Calculated properties

[r²SCAN] cubic perovskite CoSrO₃ (Pm-3m): ratio of the second-largest to the largest principal plasma energy = 1, solar absorptance of a flat surface = 42 %, visible light transmission (VLT) at 200 nm film thickness = 0.00 %, localised surface plasmon Q factor (−ε_1/ε_2) for 555 nm light = 0.95, reflectivity at 555 nm = 56 %, difference in reflectivity between polarization directions at a wavelength of 555 nm = 0 points
[r²SCAN] AgZnAl4 (P63/mmc): ratio of the second-largest to the largest principal plasma energy = 0.90, solar absorptance of a flat surface = 15 %, visible light transmission (VLT) at 10 nm film thickness = 10 %, localised surface plasmon Q factor (−ε_1/ε_2) for 633 nm light = 1.47, reflectivity at 633 nm = 84 %, difference in reflectivity between polarization directions at a wavelength of 633 nm = 15 points
[r²SCAN] V13Re2 (P-1): ratio of the second-largest to the largest principal plasma energy = 0.94, solar absorptance of a flat surface = 37 %, visible light transmission (VLT) at 200 nm film thickness = 0.00 %, localised surface plasmon Q factor (−ε_1/ε_2) for 555 nm light = 0.00, reflectivity at 555 nm = 55 %, difference in reflectivity between polarization directions at a wavelength of 555 nm = 1 points
[r²SCAN] NbHfN (P4/nmm): ratio of the second-largest to the largest principal plasma energy = 1, solar absorptance of a flat surface = 40 %, visible light transmission (VLT) at 200 nm film thickness = 0.00 %, localised surface plasmon Q factor (−ε_1/ε_2) for 555 nm light = 0.40, reflectivity at 555 nm = 51 %, difference in reflectivity between polarization directions at a wavelength of 555 nm = 11 points
[r²SCAN+rVV10] ScTe (P63/mmc): ratio of the second-largest to the largest principal plasma energy = 1, solar absorptance of a flat surface = 50 %, visible light transmission (VLT) at 200 nm film thickness = 1 %, localised surface plasmon Q factor (−ε_1/ε_2) for 555 nm light = 0.00, reflectivity at 555 nm = 20 %, difference in reflectivity between polarization directions at a wavelength of 555 nm = 10 points
[r²SCAN] AlMoB MAB phase (Cmcm): ratio of the second-largest to the largest principal plasma energy = 0.72, solar absorptance of a flat surface = 53 %, visible light transmission (VLT) at 10 nm film thickness = 24.4 %, localised surface plasmon Q factor (−ε_1/ε_2) for 555 nm light = 0.00, reflectivity at 555 nm = 45 %, difference in reflectivity between polarization directions at a wavelength of 555 nm = 13 points